Au$_{5}$Mo [P$\bar{6}$2m], -1% biaxial strain in the (0001) plane
functional: PBEsol+DMFT
Sommerfeld parameter γ: 28.794 mJ/(mol K²)

CoRu3 [P4/mmm]
functional: PBEsol+DMFT
Sommerfeld parameter γ: 14.324 mJ/(mol K²)

CGeHfNb [P$\bar{3}$m1]
functional: PBEsol+DMFT
Sommerfeld parameter γ: 3.460 mJ/(mol K²)

Cd$_{5}$Ni$_{4}$Pd$_{2}$Zn [I4/mmm], at 6 GPa
functional: PBEsol+DMFT
Sommerfeld parameter γ: 16.97 mJ/(mol K²)

Co$_{4}$Ni [Immm], -1.6% biaxial strain in the (100) plane
functional: PBEsol+DMFT
Sommerfeld parameter γ: 70.45 mJ/(mol K²)

V5Fe [P4/mmm]
functional: PBEsol+DMFT
Sommerfeld parameter γ: 19.020 mJ/(mol K²)

BaGaNi [P6$_{3}$/mmc]
functional: PBEsol+DMFT
Sommerfeld parameter γ: 9.561 mJ/(mol K²)

Ag$_{2}$FeLa$_{5}$ (010) [Pbam], 18.3 Å film
functional: PBEsol+DMFT
Sommerfeld parameter γ: 20.288 mJ/(mol K²)